Simulation summary

* FSSm [P4/nmm], (100) facet, terminated by FSSm over FSSm, from the bulk band edges: HSE06 hybrid DFT (remark: 4f levels left out) surface electron affinity 3.97 eV
* CaCl₈Fe₂Na [P-1]: r2SCAN+U+rVV10 volume 26.7 Å³/atom
* BiRbS₂ [R3m]: r2SCAN+rVV10 shifted to the HSE06 gap calculated onset above band gap 0.67 eV, onset of direct absorption at 10 per μm 2.96 eV, direct absorption at 589 nm 0.00 per μm, efficiency of an ideal solar cell 0.5 μm thick by direct absorption 8.2 %
* Ni₇Sn [P-6m2]: r2SCAN meta-GGA magnetisation 0.46 T, spin polarisation at Fermi level -70 %
* B₄CaZr [P6/mmm]: r2SCAN meta-GGA states at the Fermi level per eV per atom of its element (Ca 3d) 0.57, states at the Fermi level per eV per atom of its element (Zr 4d) 0.45, states at the Fermi level per eV per atom of its element (B 2p) 0.13
* AgMo₃ [Pm-3n]: PBEsol+DMFT largest lasting moment of a d shell in the paramagnet 0.111 μB, largest instantaneous moment of a d shell 1.788 μB, mass enhancement of the quasiparticles 1.127
* FePd₂ [I4/mmm]: r2SCAN meta-GGA mean Bader basin volume (Fe) 10.7 Å³, mean Bader basin volume (Pd) 15.9 Å³
* stannite CuZn2GaSe4 [I-42m], electrons: r2SCAN with spin–orbit coupling Seebeck coefficient at 900 K (doping 1e+18 per cm³) -364 μV/K, Seebeck coefficient at 900 K (doping 1e+19 per cm³) -182 μV/K, Seebeck coefficient at 900 K (doping 1e+20 per cm³) -68 μV/K
* Na₃O₇ScSi₂ [Pnma]: r2SCAN shifted to the HSE06 gap refractive index at long wavelengths 1.62, electronic permittivity 2.61, refractive index at 589 nm 1.63, birefringence at long wavelengths 0.011, birefringence at 589 nm 0.012, Abbe number 51
* tetragonal C₂Sr: HSE06+D3 lattice constant a 4.047 Å, lattice constant c 6.735 Å; vs experimental value: a = 4.121, c = 6.755 Å (tetragonal, CaC2 type)
* Cu₂NbPd₅ [I4/mmm]: r2SCAN meta-GGA reflectance (450 nm) 62 %, reflectance (550 nm) 63 %, reflectance (633 nm) 63 %, reflectance (650 nm) 64 %
* rhombohedral AlF₃, (01-12) facet: r2SCAN meta-GGA surface energy 1.06 J/m2
* CdSTe₄Zn₄ [Imm2], tellurium vacancy (V(Te)), 4d position, fractional coordinates 0, 0.1, 0.3: r2SCAN+rVV10 with HSE06 band edges zero phonon line (hole capture at charge +1) 1.05 eV, relaxation energy (hole capture at charge +1) 0.93 eV, mean phonon energy (hole capture at charge +1) 11 meV, lower bound on the Huang Rhys factor (hole capture at charge +1) 86.1, classical barrier to nonradiative capture (hole capture at charge +1) 0.00 eV
* MgAg5Ga6 [C2/m]: r2SCAN meta-GGA electrons per atom (filled shells, Ag 4d) 9.8, band centre from the Fermi level (filled shells, Ag 4d) -5.29 eV, electrons per atom (filled shells, Ga 4s) 1.3, band centre from the Fermi level (filled shells, Ga 4s) -6.12 eV, electrons per atom (filled shells, Ga 4p) 2.3, band centre from the Fermi level (filled shells, Ga 4p) -3.63 eV
* Au₂O₅Ru [Cmmm]: r2SCAN meta-GGA density 8.13 g/cm³, energy above competing phases 45 meV/atom, cohesive energy 3.91 eV/atom, states at Fermi level 0.21 per eV per atom
* TbNbO4 [C2/c], (010) surface, 5.5 Å film: HSE06 hybrid DFT net moment 1.00 μB/atom
* As₂Ba₂CuO₈ [P-1]: r2SCAN meta-GGA elastic constant (C24) 7.6 GPa, elastic constant (C25) -4.7 GPa, elastic constant (C26) -9.5 GPa, elastic constant (C34) 18.8 GPa, elastic constant (C35) -3.4 GPa, elastic constant (C36) 1.3 GPa
* CsLiZrBr6 [P-31c]: r2SCAN+rVV10 energy above hull 65 meV/atom, cohesive energy 3.65 eV/atom, density 3.55 g/cm³
* Br₂Cu₃O₆Se₂ [C2/m], absolute temperature 300 K: r2SCAN+rVV10 cubic forces at classical thermal displacements percent of harmonic 16, four phonon percent of heat carrying phonons scattering 20, tunnelling percent of conductivity 14
* Br₆Ga₂ScTl [R3]: r2SCAN+rVV10 volume 33.1 Å³/atom
* Sr4V2O4(Se2O5)(SeO3)4 [Fdd2]: vdW-DF-cx energy of formation -1.86 eV/atom
* P63/mmc SrCuAs(0001) on I4/mmm Sr4As2O(101), fit 2: r2SCAN+rVV10 with HSE06 band edges valence offset (film less substrate) 1.22 eV, conduction offset (film less substrate) -0.00104 eV
* In₃S₆Y [P2₁/m]: r2SCAN meta-GGA field gradient Vzz (Y) 2.45 ×10²¹ V/m², field gradient's asymmetry (Y) 0.66
* AlZn₂ [Fm-3m]: optB88-vdW volume 18.2 Å³/atom